DFT results

monoclinic LuYO3 [C2, No. 5]; r²SCAN (remark: signs depend on the cell's orientation); r32 (electronic contribution): -0.03 pm/V; r22 (electronic contribution): -0.03 pm/V; r43 (electronic contribution): -0.03 pm/V; r61 (electronic contribution): 0.06 pm/V; r12 (electronic contribution): 0.06 pm/V; r52 (electronic contribution): 0.00 pm/V